Computed values

r²SCAN predicts that Ca3Zr2TaN6 (C2/m) has a size of the Ta NMR quadrupolar coupling CQ of 112 MHz and a position of the highest-frequency peak in the tantalum NQR spectrum of 23.8 MHz.
r2SCAN+rVV10 predicts that Cs2CuMnSe4 (Fddd) has a size of the Cu NMR quadrupolar coupling CQ of 1.19 MHz, a position of the highest-frequency peak in the copper NQR spectrum of 0.597 MHz, a Vzz at the Mn nucleus of -0.24 ×10²¹ V/m², a η of the EFG at Mn of 0.34, a size of the Mn NMR quadrupolar coupling CQ of 1.92 MHz and a position of the highest-frequency peak in the manganese NQR spectrum of 0.563 MHz.
r2SCAN+rVV10 predicts that Rb3LaCl6 (R-3) has a size of the Cl NMR quadrupolar coupling CQ of 3.23 MHz and a position of the highest-frequency peak in the chlorine NQR spectrum of 1.66 MHz.
r²SCAN predicts that Zr2CuSb (P21/m) has a size of the Sb NMR quadrupolar coupling CQ of 36.7 MHz and a position of the highest-frequency peak in the antimony NQR spectrum of 10.8 MHz.